1. RbInTe (Cmcm): r2SCAN+rVV10 unsigned quadrupole coupling constant (QCC) of In 278 MHz, highest nuclear quadrupole resonance frequency of indium 45.0 MHz, main component V_zz of the EFG tensor at Te -27.6 ×10²¹ V/m², EFG asymmetry parameter η at the Te site 0.27
2. Zr₅VSb₂ (I4/mcm, tetragonal): r²SCAN unsigned quadrupole coupling constant (QCC) of Sb 174 MHz, highest nuclear quadrupole resonance frequency of antimony 46.0 MHz
3. SrCaRu₂O₆ (Pmc2₁, orthorhombic): r²SCAN unsigned quadrupole coupling constant (QCC) of Ca 1.89 MHz, highest nuclear quadrupole resonance frequency of calcium 0.391 MHz, main component V_zz of the EFG tensor at Ru -1.05 ×10²¹ V/m², EFG asymmetry parameter η at the Ru site 0.49, unsigned quadrupole coupling constant (QCC) of Ru 11.7 MHz, highest nuclear quadrupole resonance frequency of ruthenium 3.37 MHz
4. Zr2RuRh (P4/mmm): r²SCAN unsigned quadrupole coupling constant (QCC) of Ru 10.1 MHz, highest nuclear quadrupole resonance frequency of ruthenium 3.04 MHz, main component V_zz of the EFG tensor at Rh -1.41 ×10²¹ V/m², EFG asymmetry parameter η at the Rh site 0.00
5. Rb₂BaSn₂Te₄ (C2/m, monoclinic): r2SCAN+rVV10 unsigned quadrupole coupling constant (QCC) of Ba 25.4 MHz, highest nuclear quadrupole resonance frequency of barium 14.1 MHz, main component V_zz of the EFG tensor at Sn -8.44 ×10²¹ V/m², EFG asymmetry parameter η at the Sn site 0.29
6. Ba₂Mg₆In (C2/m, monoclinic): r²SCAN unsigned quadrupole coupling constant (QCC) of In 161 MHz, highest nuclear quadrupole resonance frequency of indium 26.2 MHz
7. natisite-type Li₂TiGeO₅: r²SCAN unsigned quadrupole coupling constant (QCC) of Ti 9.19 MHz, highest nuclear quadrupole resonance frequency of titanium 1.97 MHz, main component V_zz of the EFG tensor at Ge 0.48 ×10²¹ V/m², EFG asymmetry parameter η at the Ge site 0.00, unsigned quadrupole coupling constant (QCC) of Ge 2.29 MHz, highest nuclear quadrupole resonance frequency of germanium 0.381 MHz
8. Cs₂RbAg₃Sb₂ (R-3m, rhombohedral): r2SCAN+rVV10 unsigned quadrupole coupling constant (QCC) of Sb 63.8 MHz, highest nuclear quadrupole resonance frequency of antimony 19.1 MHz